Cs$_2$AlAs$_3$O$_{12}$ [#166]
functional: r²SCAN
formation energy per atom: -1.36 eV/atom

4H-BP with a thickness of 9 µm and a doping density of 2 × 10^15 cm^-3
functional: VASP (PBE)
breakdown voltage V$_B$: 737 V
E$_{crit}$: 0.988 MV/cm
electric field for an electron ionisation coefficient of 10⁴ cm⁻¹: 1.26 MV/cm
e⁻ drift velocity at breakdown: 0.880 10⁷ cm/s

PNH$_3$Cl$_3$ [#1], spin polarization neglected
functional: r2SCAN+D4
formation energy per atom: -0.65 eV/atom

SrAuSeF [#67]
functional: r2SCAN+rVV10
average volume per atom: 20.6 A^3/atom

AgIrO$_2$ [#166]
functional: HSE06
calculated direct band gap: 2.08 eV

Mg$_3$MnO$_4$ [#221], double counting: following, kelvin: 600
functional: PBEsol+DMFT at 600 K
smaller of the magnetic-ion shares of the valence and conduction band edge states in DMFT, taken as 0 when no gap exists or a wide band sets it: 0.0 %

LaAl4 [I4/mmm], on the lattice of SrAl4
functional: PBEsol
remark: doubtful
ω$_p$ ∥ c: 5.306 eV
bulk resistivity × MFP, c direction: 10.57 10⁻¹⁶ Ω m²

LaCu$_2$O$_4$ [#15], start: r²SCAN
functional: G0W0 from r2SCAN
spin splitting of the conduction band edge (r2SCAN+G0W0): 0.00 eV
spin splitting ΔE$_{VBM}$ (G₀W₀/r²SCAN): 0.00 eV